First-principles data

C3H10Br3NSn (#4); r2SCAN+rVV10; energy above hull 67 meV/atom; cohesive energy 3.67 eV/atom; density 2.87 g/cm³; formation energy with spin-orbit coupling -0.377 eV/atom
barium silver bismuth phosphide (BaAg2BiP) (#129), (001) facet, outermost layer a half-occupied layer of Bi, subsurface Ag; r2SCAN+rVV10; tensile surface stress averaged over directions 1.2 N/m
Na3MnNp2Se6 (C2/m); r2SCAN+rVV10; mean Bader basin volume (Na) 9.5 Å³; mean Bader basin volume (Mn) 13.3 Å³; mean Bader basin volume (Np) 20.9 Å³; mean Bader basin volume (Se) 35.8 Å³
Mn4SbAs3 (P-6m2); DFT-r2SCAN; nearest neighbours (Mn–As) 2.61 Å; nearest neighbours (Mn–Sb) 2.74 Å
LuZnSn2 (P4/nmm), (100) surface, 4.3 Å film; r2SCAN+SOC; surface energy 0.75 J/m²
Al2 S1 Se1 (#156), cell parameters taken from Ga2SeS; DD-PBE0; computed smallest direct gap 3.415 eV
strontium metaphosphate (#14), at a temperature of 600 K; DFT-r2SCAN; median free path (heat carriers) 1.6 nm; median speed (heat carriers) 2.2 km/s; median lifetime (heat carriers) 0.86 ps
Sc3IrGa3Sn2 (P-62m); DFT-r2SCAN; unscreened plasma energy of free electrons 2.96 eV; least unscreened plasma energy over polarisations 2.90 eV; lowest plasmon 14.98 eV; sunlight absorbed by an opaque piece 50 %; daylight through a 10 nm film 20 %; width of hyperbolic range 0.00 eV
antiperovskite Tb3AlC; DFT-r2SCAN; mean Bader charge (Tb) 1.43 e; mean Bader charge (Al) -2.09 e; mean Bader charge (C) -2.19 e
MnPd(110) [P4/mmm]/SrGd2O4(100) [Pnma]; r2SCAN+rVV10; shortest distance across 1.94 Å; interface dipole 2.13 eV
Cd1 Cu2 Se3 Sn1 Te1 (#8); r2SCAN+rVV10; mean on site force constant (Cu) 62 N/m; mean on site force constant (Cd) 83 N/m; mean on site force constant (Sn) 165 N/m; mean on site force constant (Te) 128 N/m; mean on site force constant (Se) 123 N/m
Ca5Al2 (R-3m); DFT-r2SCAN; absorption of a small sphere in water (400 to 700 nm) 31 μm²/μm³; absorption of a small sphere in water (700 to 1350 nm) 5.9 μm²/μm³
scandium telluride (Sc5Te) (#8); DFT-r2SCAN; formation energy -0.34 eV per atom
intermetallic Co2GaAl (#123); DFT-r2SCAN; density 7.75 g/cm³; energy above competing phases -1 meV/atom; cohesive energy 4.34 eV/atom; states at Fermi level 0.29 per eV per atom
Ca(AsF6)2 (P-4m2), holes; r2SCAN + SOC (remark: The holes are so heavy that they may hop rather than move in bands, which the calculation assumes); Seebeck coefficient at 300 K (doping 1e+18 per cm³) 772 μV/K; Seebeck coefficient at 300 K (doping 1e+19 per cm³) 573 μV/K; Seebeck coefficient at 300 K (doping 1e+20 per cm³) 376 μV/K; Seebeck coefficient at 300 K (doping 1e+21 per cm³) 186 μV/K
potassium lithium manganese oxide (KLiMnO2) (#12), ferromagnetic (010) planes stacked antiferromagnetically; TASK; largest spin moment on one atom 4.468 μB
As1 Cu3 F12 Tl2 (#166); r2SCAN+U+rVV10; states at the Fermi level per eV per atom of its element (Tl 6s) 0.009; states at the Fermi level per eV per atom of its element (Tl 6p) 0.050; states at the Fermi level per eV per atom of its element (Cu 3d) 1.79; states at the Fermi level per eV per atom of its element (As 4s) 0.006; states at the Fermi level per eV per atom of its element (As 4p) 0.002; states at the Fermi level per eV per atom of its element (F 2p) 0.077
SFWO (#225); LAK; net magnetic moment 0.40 μB per atom
potassium cadmium tin chloride (K2CdSnCl6) (#146); r2SCAN+rVV10; volume 28.9 Å³ per atom
titanium tantalum boride (Ti3Ta2B6) (#65); derived from Eliashberg theory (on r2SCAN's linear response, with PBEsol's spin-orbit correction); depairing current density without defects 0.00 MA/cm²
thulium(III) phosphate (#141); r2SCAN0 (remark: 4f levels left out); computed least direct gap 9.50 eV
Ni5Ge3(100) [C2] contact to BaMg2Sb2(10-11) [P-3m1]; r2SCAN+rVV10 with HSE06 band edges (remark: this method failed a lab check: a barrier's change between two metals on one substrate); electron barrier 0.594 eV; hole barrier 0.572 eV
Ge2 Se4 Si1 (#14), at a temperature of 300 K; r2SCAN+rVV10; frequency below which heat is carried in 100 nm grains (50%) 26 cm-1; frequency below which heat is carried in 100 nm grains (90%) 66 cm-1
Na6(SO4)2ClF (Fm-3m); r2SCAN + SOC; valence spin splitting 0.00 meV; valence spin splitting coefficient α 0.00 eV Å; conduction spin splitting 0.00 meV; conduction spin splitting coefficient α 0.00 eV Å
barium gallium antimonide (Ba5Ga2Sb) (#69), strontium at the barium position (4-fold site), on 1 of 20 sublattice sites; SOGGA; density of states within about 0.4 eV of the Fermi level 0.962 states/eV per atom
thallium gallium selenide (#140); r2SCAN+rVV10; distance to the next valence band 0.72 eV
Nb2 S3 Se1 (#166); r2SCAN+rVV10; plasma frequency 3.45 eV; rms Fermi velocity 4.06 ×10⁵ m/s; resistivity times mean free path 18.0 ×10⁻¹⁶ Ω m²; lowest plasma frequency 1.08 eV; highest plasma frequency 4.16 eV; resistivity times mean free path along best axis 12.5 ×10⁻¹⁶ Ω m²
cesium gadolinium manganese selenide (CsGdMnSe3) (#63), at a temperature of 600 K; r2SCAN+rVV10; lattice thermal conductivity within one 100 nm grain (a) 0.97 W/(m K); lattice thermal conductivity within one 100 nm grain (b) 0.28 W/(m K); lattice thermal conductivity within one 100 nm grain (c) 0.64 W/(m K)
Ca1 Fe2 O6 S2 Sr4 (#115); DFT-r2SCAN; mean Bader charge (Sr) 1.58 e; mean Bader charge (Ca) 1.47 e; mean Bader charge (Fe) 1.71 e; mean Bader charge (O) -1.36 e; mean Bader charge (S) -1.51 e
ilmenite-type MgGeO3 (R-3); DFT-HSE06 (remark: or more); least vertical distance from the electrons' band to the next, near its edge, in HSE06 3 eV
potassium platinum selenide (K2PtSe2) (#71); r2SCAN+rVV10; bulk over shear modulus 1.89; longitudinal sound speed 3.38 km/s; transverse sound speed 1.88 km/s; mean sound speed 2.09 km/s; Debye temperature 209 K; minimum lattice thermal conductivity 0.45 W/(m K)
C12H12CdI2N2 (#15); DFT-HSE06; computed band gap 3.23 eV